{"compound": "Au2AsPO8", "space_group": "No. 81", "method": "DFT-PBEsol", "unit cell volume [Å³]": 157.6, "number of formula units Z": 1}
{"compound": "Li6Pd5As", "space_group": "No. 12", "method": "DFT (r2SCAN)", "unit cell volume [Å³]": 329.3, "number of atoms in the cell": 24, "volume per atom [Å³]": 13.72}
{"compound": "Sr2Ca2Sb2O", "space_group": "Imm2", "method": "SevenNet-0 (machine-learned potential)", "unit cell volume (Z = 2) [Å³]": 399.9, "volume per atom [Å³]": 28.57}
{"compound": "ZrTiO4", "space_group": "No. 164", "method": "PBE+D3(BJ)", "unit cell volume (6 atoms) [Å³]": 77.11, "volume per atom [Å³]": 12.85}